Computed values

According to r2SCAN meta-GGA, Sn2AgMg8 (C2/m, #12) has an electrons per atom (filled shells, Ag 4d) of 9.9, a band centre from the Fermi level (filled shells, Ag 4d) of -5.66 eV, an electrons per atom (filled shells, Sn 5s) of 1.8, a band centre from the Fermi level (filled shells, Sn 5s) of -7.83 eV, an electrons per atom (filled shells, Sn 5p) of 4.4 and a band centre from the Fermi level (filled shells, Sn 5p) of -2.88 eV.
According to r2SCAN meta-GGA, Ga4Ni6Ca (P-6m2, #187) has a permittivity at 633 nm (ε1) of -5.6 and a permittivity at 633 nm (ε2) of 18.
According to r2SCAN meta-GGA, Al2LuSi2 (P-3m1, #164) (ε_biax = -1.6% in the (0001) plane) has a lowest optical phonon at the zone centre (negative if imaginary) of 157.3 cm⁻¹.
According to r2SCAN meta-GGA, AgNi3La2As4 (P-4m2, #115) has a field gradient Vzz (La) of -0.66 ×10²¹ V/m², a field gradient's asymmetry (La) of 0.76, a quadrupole coupling size (La) of 3.30 MHz, a highest NQR line (La) of 0.663 MHz, a field gradient Vzz (Ag) of 1.10 ×10²¹ V/m² and a field gradient's asymmetry (Ag) of 0.00.
According to r2SCAN meta-GGA, Cs2NaCrH6 (P-3m1) has a largest spin moment within a sphere of 2.18 μB.
At the r2SCAN+rVV10 level, La6SbAs3Se2 (C2/m, #12) shows a band centre from the Fermi level (filled shells, Sb 5p) of -2.28 eV, an electrons per atom (filled shells, As 4s) of 1.5, a band centre from the Fermi level (filled shells, As 4s) of -10.51 eV, an electrons per atom (filled shells, As 4p) of 3.8, a band centre from the Fermi level (filled shells, As 4p) of -2.54 eV and an electrons per atom (filled shells, Se 4p) of 4.6.
At the r2SCAN meta-GGA level, Co5PaP2 (Immm, #71) shows an interband ε2 (3 eV) of 15 and an interband ε2 (5 eV) of 7.7.
According to r2SCAN shifted to the HSE06 gap, Cs2TeOF4 (Cmcm) has a refractive index at long wavelengths of 1.61, an electronic permittivity of 2.58, a refractive index at 589 nm of 1.62, a birefringence at long wavelengths of 0.019, a birefringence at 589 nm of 0.020 and a Abbe number of 48.